First-principles data

[DFT (r2SCAN)] Ag5Cu3HP4O16 (space group C2/c): formation energy relative to the convex hull = 7 meV per atom, cohesive energy per atom = 4.47 eV per atom, ρ = 5.36 g/cm3
[r2SCAN+rVV10] C₁₅H₅BBr₂Cl₄F₂N₂O (space group P1̄, triclinic): formation energy relative to the convex hull = 270 meV per atom, cohesive energy per atom = 5.17 eV per atom, ρ = 2.18 g/cm3
[r2SCAN+rVV10] BaCuSbSe₃ (space group Pbam, orthorhombic): formation energy relative to the convex hull = 0.0 meV per atom, cohesive energy per atom = 3.88 eV per atom, ρ = 5.54 g/cm3, formation energy per atom including spin-orbit coupling = -0.997 eV per atom
[r2SCAN+rVV10] LiAgSnCl₄ (space group Imma, orthorhombic): formation energy relative to the convex hull = 63 meV per atom, cohesive energy per atom = 3.19 eV per atom, ρ = 3.61 g/cm3, formation energy per atom including spin-orbit coupling = -1.253 eV per atom
[r2SCAN+rVV10] Cs₂HgGeCl₆ (space group Fm3̄m, cubic): formation energy relative to the convex hull = 29 meV per atom, cohesive energy per atom = 2.96 eV per atom, ρ = 4.30 g/cm3, formation energy per atom including spin-orbit coupling = -1.537 eV per atom
[r2SCAN+rVV10] Rb2MnTiS4 (space group Fddd): formation energy relative to the convex hull = 30 meV per atom, cohesive energy per atom = 4.26 eV per atom, ρ = 2.95 g/cm3
[r2SCAN+rVV10] Y₂PoS₂ (space group P3̄m1, trigonal): formation energy relative to the convex hull = 15 meV per atom, cohesive energy per atom = 5.51 eV per atom, ρ = 5.53 g/cm3, formation energy per atom including spin-orbit coupling = -2.011 eV per atom
[DFT (r2SCAN)] La4PrN5 (space group Immm) (remark: 4f levels left out): formation energy relative to the convex hull = 10 meV per atom, ρ = 6.89 g/cm3
[r2SCAN+U+rVV10] Tl₂NiMn₂O₆ (space group R3̄, rhombohedral): formation energy relative to the convex hull = 8 meV per atom, ρ = 6.96 g/cm3, formation energy per atom including spin-orbit coupling = -1.433 eV per atom
[DFT (r2SCAN)] AcB3O6 (space group Ibam): formation energy relative to the convex hull = 30 meV per atom, cohesive energy per atom = 6.88 eV per atom, ρ = 5.14 g/cm3, formation energy per atom including spin-orbit coupling = -2.968 eV per atom
[r2SCAN+rVV10] Tl₈NpSe₆ (space group R3̄, rhombohedral): formation energy relative to the convex hull = 24 meV per atom, cohesive energy per atom = 3.34 eV per atom, ρ = 8.25 g/cm3, formation energy per atom including spin-orbit coupling = -0.613 eV per atom
[r2SCAN+U] AgCd₂PuO₆ (space group R3, rhombohedral): formation energy relative to the convex hull = 129 meV per atom, ρ = 7.99 g/cm3